First-principles data

* FePtSb6 (No. 12): r²SCAN+rVV10 shifted to the HSE06 gap refractive index for 589 nm light polarised parallel to the b-axis 5.79, n (E ∥ c, λ = 589 nm) 6.07, refractive index along a* (λ = 589 nm) 6.14
* LiTaIrAl (No. 216): PBEsol on HSE06 bands + spin-orbit coupling one-third of the trace of the electron mobility tensor at room temperature 353.4 cm² V⁻¹ s⁻¹, hole mobility at room temperature averaged over x, y and z 514.1 cm² V⁻¹ s⁻¹
* ThSe2I2 (P-1): r²SCAN+rVV10 E_form -1.34 eV atom⁻¹
* NaMgCl3 (R-3), at 300 K: r2SCAN frequency at 50% cumulative lattice thermal conductivity 49 cm⁻¹, frequency at 90% cumulative lattice thermal conductivity 141 cm⁻¹
* SrCd3S4 (No. 123): PBEsol (remark: without LO-TO splitting) highest optical phonon frequency at Γ 293 cm⁻¹
* SrTi2SnO6 (No. 225): r2SCAN magnetic moment 0.00 Bohr magnetons per atom
* CuSiAsS (No. 160): HSE06 + spin-orbit coupling thermoelectric power of the undoped crystal at 600 K -334 μV/K, thermoelectric power of the undoped crystal at 900 K -262 μV/K
* Sr5In9 (No. 166): r2SCAN incompressibility 38 GPa